Calculated properties

Crystal  Symmetry  Functional  Result
monoclinic CaLaGa3O7  P21, monoclinic  r2SCAN shifted to the HSE06 gap  refractive index along the b axis at 589 nm 1.83; c-axis refractive index at 589 nm 1.83; n_a(589 nm) 1.85
monoclinic C7H10O5  P21, monoclinic  r2SCAN+rVV10 shifted to the HSE06 gap  index of refraction at 589 nm for light polarized 47° from the c-axis 1.59; refractive index along the b axis at 589 nm 1.62; n (λ = 589 nm, E at 19° to a) 1.62
Cs3Ca2I2Br5  I4/mmm  r2SCAN+rVV10 shifted to the HSE06 gap  refractive index perpendicular to the c axis at 589 nm 1.79; c-axis refractive index at 589 nm 1.80
monoclinic NaCuHfS3  P21/m, monoclinic  r2SCAN shifted to the HSE06 gap  n (λ = 589 nm, E at 28° to a) 2.52; refractive index along the b axis at 589 nm 2.86; index of refraction at 589 nm for light polarized 45° from the c-axis 2.94
Li2Y2PaSe6  C2/m  r2SCAN+rVV10 shifted to the HSE06 gap  refractive index approximately perpendicular to (001) at a wavelength of 589 nm 2.43; n (λ = 589 nm, E at 4° to a) 2.71; refractive index along the b axis at 589 nm 2.71
trigonal NaAgTiCl6  P312, trigonal  r2SCAN+rVV10 shifted to the HSE06 gap  refractive index perpendicular to the c axis at 589 nm 2.37; c-axis refractive index at 589 nm 2.14
trigonal Na3TcO5  P3121, trigonal  r2SCAN shifted to the HSE06 gap  refractive index perpendicular to the c axis at 589 nm 2.15; c-axis refractive index at 589 nm 2.17
LiGa(SeO3)2  I-42d  r2SCAN shifted to the HSE06 gap  refractive index perpendicular to the c axis at 589 nm 1.79; c-axis refractive index at 589 nm 1.86
GaBrF  P-1  r2SCAN+rVV10 shifted to the HSE06 gap  n (λ = 589 nm, E at 27° to a) 1.77; index of refraction at 589 nm for light polarized 48° from the c-axis 1.98; principal refractive index at 589 nm (17° from b) 2.20
monoclinic GaH2P3O10·2H2O  P2/c, monoclinic  r2SCAN+rVV10 shifted to the HSE06 gap  index of refraction at 589 nm for light polarized 12° from the c-axis 1.54; n (λ = 589 nm, E at 18° to a) 1.56; refractive index along the b axis at 589 nm 1.57
trigonal Rb2Sc2In2O7  P-31m, trigonal  r2SCAN shifted to the HSE06 gap  refractive index perpendicular to the c axis at 589 nm 1.96; c-axis refractive index at 589 nm 1.90
tetragonal Tl2ZnSnTe4  I-42m, tetragonal  r2SCAN+rVV10 shifted to the HSE06 gap  refractive index perpendicular to the c axis at 589 nm 4.13; c-axis refractive index at 589 nm 5.35